{"formula": "Bi12ZrO20", "sg": "I23", "xc": "r²SCAN", "heat of formation [eV atom⁻¹]": -1.48}
{"formula": "MnGeO3", "sg": "Pbca", "xc": "vdW-DF-cx", "heat of formation [eV atom⁻¹]": -1.61}
{"formula": "ScMgRhAu", "sg": "F-43m", "xc": "r²SCAN", "heat of formation [eV atom⁻¹]": -0.75}
{"formula": "Ca4MgTe4S", "sg": "Immm", "xc": "r²SCAN", "heat of formation [eV atom⁻¹]": -1.80}
{"formula": "PdAgAu4", "sg": "P-1", "xc": "r²SCAN", "heat of formation [eV atom⁻¹]": -0.07}
{"formula": "CaRh2Al3", "sg": "Cmcm", "xc": "r²SCAN", "heat of formation [eV atom⁻¹]": -0.83}
{"formula": "CaHfSb", "sg": "P4/nmm", "xc": "r²SCAN", "heat of formation [eV atom⁻¹]": -0.80}
{"formula": "Sr3TiN3H", "sg": "Cmcm", "xc": "r2SCAN+rVV10", "heat of formation [eV atom⁻¹]": -1.09}